Computed values

Crystal  Symmetry  Method  Result  measured
Mg3Cu2Si4O14  C2/c, monoclinic  DFT (r2SCAN)  E_hull 104 meV/atom; atomisation energy per atom 5.53 eV/atom; calculated density 3.43 g cm⁻³  -
sodium triborate  Pna2_1, orthorhombic  DFT (r2SCAN)  E_hull 5 meV/atom; atomisation energy per atom 6.31 eV/atom; calculated density 2.57 g cm⁻³  (Na2O)0.25(B2O3)0.75 (alloy, amorphous): density 2.266 g/cm³ (annealed glass, batch composition, Archimedes in kerosene)
Hg3Tl2F8  C2/m, monoclinic  DFT (r2SCAN)  E_hull 55 meV/atom; atomisation energy per atom 2.64 eV/atom; calculated density 7.41 g cm⁻³; ΔHf (incl. SOC) -1.623 eV/atom  -
ordered Mg0.2Hg0.8Te  I-4m2, tetragonal  r2SCAN+rVV10  E_hull 7 meV/atom; atomisation energy per atom 2.06 eV/atom; calculated density 7.06 g cm⁻³; ΔHf (incl. SOC) -0.340 eV/atom  -
Rh3AlLi4O8  R-3m, rhombohedral  DFT (r2SCAN)  E_hull 5 meV/atom; atomisation energy per atom 4.87 eV/atom; calculated density 5.62 g cm⁻³  -
C12H13CuN3O6  P-1, triclinic  r2SCAN+rVV10  E_hull 322 meV/atom; atomisation energy per atom 4.80 eV/atom; calculated density 1.82 g cm⁻³  -
C18H32Cl2CoN12O4  P-1, triclinic  r2SCAN+rVV10  E_hull 159 meV/atom; atomisation energy per atom 4.49 eV/atom; calculated density 1.52 g cm⁻³  -
LuNaAs2O7  C2, monoclinic  DFT (r2SCAN)  E_hull 5 meV/atom; atomisation energy per atom 4.97 eV/atom; calculated density 4.97 g cm⁻³  -
PdMnBa2O6  R-3m, rhombohedral  r2SCAN+U  E_hull 52 meV/atom; calculated density 6.61 g cm⁻³  -
MgGa2H2F6  P-3m1  r2SCAN+rVV10  E_hull 81 meV/atom; atomisation energy per atom 4.03 eV/atom; calculated density 2.99 g cm⁻³  -
BiIn2Se4  P4/nnc  r2SCAN+rVV10  E_hull 0.0 meV/atom; atomisation energy per atom 3.26 eV/atom; calculated density 6.00 g cm⁻³; ΔHf (incl. SOC) -0.567 eV/atom  -
Co2CaBaF8  P-1, triclinic  r2SCAN+U  E_hull 82 meV/atom; calculated density 4.20 g cm⁻³  -
C6H10FNO4  P-1, triclinic  r2SCAN+rVV10  E_hull 204 meV/atom; atomisation energy per atom 4.53 eV/atom; calculated density 1.58 g cm⁻³  -
Pt2Rb3O4  Cmcm, orthorhombic  DFT (r2SCAN)  E_hull 0.0 meV/atom; atomisation energy per atom 3.96 eV/atom; calculated density 6.61 g cm⁻³; ΔHf (incl. SOC) -1.189 eV/atom  -
Ca3BCNCl2  Pnma, orthorhombic  DFT (r2SCAN)  E_hull 0.0 meV/atom; atomisation energy per atom 5.03 eV/atom; calculated density 2.54 g cm⁻³  density 2.53 g/cm³ (orthorhombic, X-ray density)
Np3NaRb2S8  Pc, monoclinic  r2SCAN+rVV10  E_hull 83 meV/atom; atomisation energy per atom 4.66 eV/atom; calculated density 4.46 g cm⁻³; ΔHf (incl. SOC) -1.649 eV/atom  -
MnCmTeO6  C2/c, monoclinic  r2SCAN+U  E_hull 0.0 meV/atom; calculated density 7.41 g cm⁻³; net magnetisation 0.00 μB per formula unit; ΔHf (incl. SOC) -2.175 eV/atom  -
Na2PbF6  P42/mnm  DFT (r2SCAN)  E_hull 0.0 meV/atom; atomisation energy per atom 3.72 eV/atom; calculated density 4.53 g cm⁻³; ΔHf (incl. SOC) -2.545 eV/atom  -
Sc3PtN  Cmcm  DFT (r2SCAN)  E_hull 99 meV/atom; atomisation energy per atom 5.91 eV/atom; calculated density 6.91 g cm⁻³; ΔHf (incl. SOC) -1.396 eV/atom  -
BaHf(BO3)2  R-3  DFT (r2SCAN)  E_hull 0.0 meV/atom; atomisation energy per atom 6.99 eV/atom; calculated density 5.53 g cm⁻³; ΔHf (incl. SOC) -3.205 eV/atom  -
CuCrSbO6  P42nm  r2SCAN+U  E_hull 99 meV/atom; calculated density 6.00 g cm⁻³; ΔHf (incl. SOC) -1.433 eV/atom  -
WTlCsS4  P2_1/m, monoclinic  r2SCAN+rVV10  E_hull 0.0 meV/atom; atomisation energy per atom 4.31 eV/atom; calculated density 5.09 g cm⁻³; ΔHf (incl. SOC) -0.877 eV/atom  -
MnN2H4F2  C2/m, monoclinic  r2SCAN+rVV10  E_hull 60 meV/atom; atomisation energy per atom 3.85 eV/atom; calculated density 2.91 g cm⁻³  -
Nb8SrO14  Pbam, orthorhombic  DFT (r2SCAN)  E_hull 0.0 meV/atom; atomisation energy per atom 6.81 eV/atom; calculated density 6.19 g cm⁻³  -